Computed values

* trigonal SnGe2SeTe2 (P3m1): DFT-PBE unit cell volume 170.6 Å³, number of formula units Z 1
* rhombohedral GaAlPAs (R3m): PET-OMAD-S (machine-learned potential) unit cell volume (hexagonal axes) 258.3 Å³, number of formula units Z 3
* tetragonal Sn3PbF12 (P4/mmm): DFT-PBEsol unit cell volume (16 atoms) 339.1 Å³
* rhombohedral IrNi2Si4 (R-3m): vdW-DF-cx unit cell volume (hexagonal axes, 21 atoms) 284.8 Å³